{"compound": "orthorhombic Zr2CuC", "space_group": "Cmcm", "method": "DFT-r2SCAN", "44 component of the elastic stiffness tensor in Voigt notation [GPa]": 40.3, "55 component of the elastic stiffness tensor in Voigt notation [GPa]": 87.3, "66 component of the elastic stiffness tensor in Voigt notation [GPa]": 3.4}
{"compound": "tetragonal RhAg8", "space_group": "I4/mmm", "method": "DFT-r2SCAN", "shear modulus G [GPa]": 33, "tensile modulus [GPa]": 89}
{"compound": "orthorhombic K2NiP2", "space_group": "Cmcm", "method": "DFT-r2SCAN", "hull distance [meV per atom]": 0.0, "cohesive energy [eV per atom]": 3.21, "ρ [g/cm3]": 2.71}
{"compound": "norsethite BaMg(CO3)2", "space_group": "R-3c", "method": "DFT-r2SCAN", "hull distance [meV per atom]": 1, "cohesive energy [eV per atom]": 5.93, "ρ [g/cm3]": 3.83, "lab value": "BaMg(CO3)2 (norsethite): density 3.84 g/cm³ (calculated from X-ray cell)"}
{"compound": "interface between CuZn (110) and SiC (110) (zinc blende type)", "method": "r2SCAN+rVV10", "separation between the metal and substrate slabs [angstrom]": 1.94}
{"compound": "monoclinic CsSbO2", "space_group": "C2/c", "method": "DFT-r2SCAN", "occupation n_5p per Cs atom": 5.9, "cesium 5p band centre (filled states only, valence band top at zero) [eV]": -7.95, "occupation n_5s per Sb atom": 1.4, "antimony 5s band centre (filled states only, valence band top at zero) [eV]": -6.66, "occupation n_5p per Sb atom": 1.7, "antimony 5p band centre (filled states only, valence band top at zero) [eV]": -3.27}
{"compound": "tetragonal Pt2Si3", "space_group": "P-4c2", "method": "optB88-vdW", "remark": "doubtful: it includes the strain energy of another functional's geometry", "enthalpy of formation [eV per atom]": -0.11}
{"compound": "LuPd (110)/VS4 (11-1) contact", "method": "r2SCAN+rVV10 with HSE06 band edges", "remark": "this method failed a lab check: a barrier's change between two metals on one substrate", "electron barrier height [eV]": 0.87, "hole barrier height [eV]": 0.69}
{"compound": "V0.75Mn0.25O2", "space_group": "Pnma", "system": "random alloy", "method": "r2SCAN+U", "site-averaged size of the atomic-sphere spin moment on manganese [μB]": 2.78, "site-averaged size of the atomic-sphere spin moment on vanadium [μB]": 0.81, "site-averaged size of the atomic-sphere spin moment on oxygen [μB]": 0.05}
{"compound": "tetragonal CoRhSi", "space_group": "P4/nmm", "method": "DFT-r2SCAN", "ρ [g/cm3]": 8.55}
{"compound": "rhombohedral BiI3", "space_group": "R-3", "system": "La on Bi's site", "method": "r2SCAN+rVV10 with HSE06 band edges", "remark": "further charges may be stable", "E_ZPL (hole capture, initial charge -2) [eV]": 2.79, "Franck–Condon shift for hole capture at charge -2 [eV]": 0.47, "average phonon energy for hole capture in charge state -2 [meV]": 10, "lower bound on the Huang–Rhys factor S for hole capture in charge state -2": 44.5, "crossing-point barrier for nonradiative multiphonon hole capture by the center in charge state -2 [eV]": 2.90, "peak emission energy Eem for hole capture at charge -2 (if radiative) [eV]": 2.32}
{"compound": "monoclinic ordered Sr0.5Ca0.5CO3", "space_group": "C2/c", "method": "DFT-r2SCAN", "bulk modulus B0 [GPa]": 72}
{"compound": "tetragonal Mn3Pt12In", "space_group": "P4/mmm", "method": "DFT-r2SCAN", "absolute local spin moment on Mn including SOC [μB]": 4.05, "net spin moment with SOC [μB per formula unit]": 13.39}
{"compound": "rhombohedral Ag3Sc3ZrS8", "space_group": "R-3m", "method": "r2SCAN with spin–orbit coupling", "intrinsic carrier concentration at 900 K [cm^-3]": 5.3e+16}
{"compound": "orthorhombic SiS", "space_group": "Cmc21", "system": "holes", "method": "r2SCAN with spin–orbit coupling", "remark": "The undoped crystal's own electrons and holes change the coefficient by 10 μV/K or more up to 10¹⁹ per cm³ at 600 K and up to 10¹⁹ at 900 K, and the second set's often at heavier doping and lower temperature too. Those values, of which some even have their sign reversed, hang on the gap, and on giving electrons and holes the same relaxation time. r2SCAN usually makes a gap too narrow. HSE06 gives these bands a gap of 0.83 eV", "thermopower at 300 K for a doping level of 1e+18 cm⁻³ [uV/K]": 469, "thermopower at 300 K for a doping level of 1e+19 cm⁻³ [uV/K]": 274, "thermopower at 300 K for a doping level of 1e+20 cm⁻³ [uV/K]": 102, "thermopower at 300 K for a doping level of 1e+21 cm⁻³ [uV/K]": 25}
{"compound": "tetragonal LaRuSi", "space_group": "P4/nmm", "method": "r2SCAN with the coupling to phonons", "γ (r2SCAN) [mJ/(mol K²)]": 8.26}
{"compound": "monoclinic RbKAgCl3", "space_group": "P21/m", "method": "r2SCAN+rVV10", "shortest Ag–Cl distance [angstrom]": 2.53, "shortest K–Cl distance [angstrom]": 3.03, "shortest Rb–Cl distance [angstrom]": 3.19}
{"compound": "Li2ZnI4", "space_group": "Pnma", "method": "r2SCAN+rVV10", "mean phonon frequency ⟨ω⟩ for Li atoms [cm⁻¹]": 191, "mean phonon frequency ⟨ω⟩ for Zn atoms [cm⁻¹]": 137, "mean phonon frequency ⟨ω⟩ for I atoms [cm⁻¹]": 75}
{"compound": "C2/m NbSb2(10-1) on Pm-3m LiTl(100), fit 4", "method": "r2SCAN+rVV10", "W_sep [J/m²]": 1.26, "minimum distance across the interface d_min [angstrom]": 2.55, "contact potential difference (CPD) [eV]": 2.03}
{"compound": "monoclinic ordered HgSn0.5Ge0.5AsP", "space_group": "C2", "system": "(1+1) SL", "method": "TPSS", "remark": "doubtful: it includes the strain energy of another functional's geometry", "enthalpy of formation [eV per atom]": 0.05}
{"compound": "tetragonal LaIrGe3", "space_group": "I4mm", "method": "DFT-r2SCAN", "V/N [Å^3/atom]": 20.0}
{"compound": "C14H10N2O", "space_group": "P-1", "method": "r2SCAN with spin–orbit coupling", "SOC-induced valence-band spin splitting [meV]": 0.00, "linear spin-splitting coefficient for holes [eV Å]": 0.00, "spin-orbit-induced spin splitting in the conduction band [meV]": 0.00, "spin-splitting strength α in the conduction band [eV Å]": 0.00}
{"compound": "monoclinic BaPtAs2", "space_group": "P2/m", "method": "r2SCAN+rVV10", "reflectance at 450 nm [%]": 39, "reflectance at 550 nm [%]": 41, "reflectance at 633 nm [%]": 46, "reflectance at 650 nm [%]": 47}
{"compound": "Sn4S5", "space_group": "I4/m", "system": "+2.4% biaxial strain in the (110) plane, other dimensions held", "method": "PET-OMAD-S (machine-learned potential)", "strain energy per atom [meV per atom]": 9.592, "average in-plane stress (tensile positive) [GPa]": 2.581}
{"compound": "tetragonal AgCuCdSiS4", "space_group": "I-4", "method": "r2SCAN with spin–orbit coupling", "remark": "The undoped crystal's own electrons and holes change the coefficient by 10 μV/K or more up to 10¹⁸ per cm³ at 900 K, and the second set's often at heavier doping and lower temperature too. Those values hang on the gap, and on giving electrons and holes the same relaxation time. r2SCAN usually makes a gap too narrow. HSE06 gives these bands a gap of 2.10 eV", "intrinsic carrier concentration at 900 K [cm^-3]": 3.8e+16}
{"compound": "rhombohedral Y2RhZn16", "space_group": "R3m", "method": "DFT-r2SCAN", "ε′(633 nm)": -5.3, "imaginary part of the relative permittivity at 633 nm": 19}
{"compound": "trigonal AlAsSiS", "space_group": "P3m1", "system": "sheet, 2-layer stack", "method": "PET-MAD-S 1.6+D3(BJ) (machine-learned potential)", "cleavage energy [J/m²]": 0.30}
{"compound": "monoclinic Sr2TiS8O28", "space_group": "P21/c", "method": "r2SCAN shifted to the HSE06 gap", "optical absorption edge at 1 μm⁻¹ (direct transitions only) [eV]": 4.29, "calculated E_onset − Eg [eV]": 0.75, "optical absorption edge at 10 μm⁻¹ (direct transitions only) [eV]": 4.52, "absorption coefficient at 589 nm from direct transitions [per μm]": 0.00, "ideal solar cell efficiency for a 0.5 μm thick absorber with direct absorption only [%]": 0.1}
{"compound": "monoclinic CaLaCoFeO6", "space_group": "Pc", "method": "r2SCAN+U", "V/N [Å^3/atom]": 11.1}
{"compound": "triclinic Ba6Nb5S17", "space_group": "P1", "method": "r2SCAN+rVV10", "11 component of the elastic stiffness tensor in Voigt notation [GPa]": 64.1, "12 component of the elastic stiffness tensor in Voigt notation [GPa]": 40.9, "13 component of the elastic stiffness tensor in Voigt notation [GPa]": 36.0, "22 component of the elastic stiffness tensor in Voigt notation [GPa]": 60.3, "23 component of the elastic stiffness tensor in Voigt notation [GPa]": 34.1, "33 component of the elastic stiffness tensor in Voigt notation [GPa]": 62.4}
{"compound": "trigonal Zn4CoO5", "space_group": "P3m1", "method": "r2SCAN+U", "V/N [Å^3/atom]": 11.8}
{"compound": "orthorhombic Ba2SrAl2Ge2", "space_group": "Immm", "method": "DFT-r2SCAN", "Ge-site Vzz [×10²¹ V/m²]": -1.83, "η of the EFG at Ge": 0.21, "modulus of the germanium nuclear quadrupole coupling e²Qq/h [MHz]": 8.67, "frequency of the uppermost Ge NQR line [MHz]": 1.44}